Task: estimate the r2SCAN result for Gd<sub>2</sub>O<sub>7</sub>Os [Cmcm].
Answer: smallest principal value of the conduction-band effective mass tensor 2.77 m_e, electron DOS mass 5.00 m_e, interband spacing to the next-higher band at the electron band edge 0.10 eV, minimum energy separation to the next conduction band for states near the CBM 0.07 eV, splitting between the spin-up and spin-down conduction band minima 0.00 eV and lowest hole effective mass in any crystal direction 1.06 m_e

Task: estimate the a calculation of effective masses (r²SCAN on HSE06's structure, without spin-orbit coupling) result for Cd<sub>3</sub>O<sub>2</sub>S [Cmc2<sub>1</sub>].
Answer: smallest principal value of the conduction-band effective mass tensor 0.12 m_e, largest principal value of the conduction-band effective mass tensor 0.13 m_e, electron DOS mass 0.12 m_e, interband spacing to the next-higher band at the electron band edge 2.83 eV, minimum energy separation to the next conduction band for states near the CBM 2.72 eV and average hole effective mass 1.56 m_e

Task: estimate the r2SCAN result for Cr<sub>2</sub>FeSe<sub>4</sub> [C2/m].
Answer: smallest principal value of the conduction-band effective mass tensor 5.25 m_e, largest principal value of the conduction-band effective mass tensor 33.38 m_e, electron DOS mass 11.86 m_e, interband spacing to the next-higher band at the electron band edge 0.19 eV, minimum energy separation to the next conduction band for states near the CBM 0.00 eV and splitting between the spin-up and spin-down conduction band minima 0.00 eV

Task: estimate the PBE result for As<sub>3</sub>Ba<sub>3</sub>CuLi<sub>2</sub> [P-6m2].
Answer: smallest principal value of the conduction-band effective mass tensor 0.13 m_e, largest principal value of the conduction-band effective mass tensor 0.15 m_e, electron DOS mass 0.11 m_e, interband spacing to the next-higher band at the electron band edge 0.40 eV, minimum energy separation to the next conduction band for states near the CBM 0.32 eV and lowest hole effective mass in any crystal direction 0.28 m_e

Q: What does r2SCAN give for LiSbS2 [Fd-3m]?
A: The smallest principal value of the conduction-band effective mass tensor is 0.40 m_e, the largest principal value of the conduction-band effective mass tensor is 0.40 m_e, the electron DOS mass is 2.50 m_e, the interband spacing to the next-higher band at the electron band edge is 0.49 eV, the minimum energy separation to the next conduction band for states near the CBM is 0.00 eV and the lowest hole effective mass in any crystal direction is 1.18 m_e.

Q: What does r²SCAN+D3 give for Ar<sub>3</sub>Hg [P6<sub>3</sub>/mmc]?
A: The smallest principal value of the conduction-band effective mass tensor is 0.18 m_e, the electron DOS mass is 5.64 m_e, the interband spacing to the next-higher band at the electron band edge is 0.00 eV, the minimum energy separation to the next conduction band for states near the CBM is 0.00 eV, the lowest hole effective mass in any crystal direction is 0.32 m_e and the density of states effective mass of holes m<sub>dh</sub> is 6.91 m_e.

Q: What does r2SCAN give for IInTe [Cmc2<sub>1</sub>]?
A: The smallest principal value of the conduction-band effective mass tensor is 0.18 m_e, the largest principal value of the conduction-band effective mass tensor is 0.41 m_e, the electron DOS mass is 0.23 m_e, the interband spacing to the next-higher band at the electron band edge is 0.73 eV, the minimum energy separation to the next conduction band for states near the CBM is 0.59 eV and the splitting between the spin-up and spin-down conduction band minima is 0.00 eV.